Simulation summary

r²SCAN with HSE06 band edges gives a Co(Al) center in sillimanite (Al2SiO5) (at (0, 0, 0), Wyckoff 4a) a number of unpaired electrons (q = +1) of 1, a number of unpaired electrons (q = 0) of 0.00 and a number of unpaired electrons (q = -1) of 3.

HSE06 gives Ba2RuRhSi2 in P-4m2 (remark: doubtful: it relaxed to a cell whose proportions differ from the given one's by over 8%) a lowest optical phonon frequency at Γ (imaginary shown as negative) of 62.56 cm-1.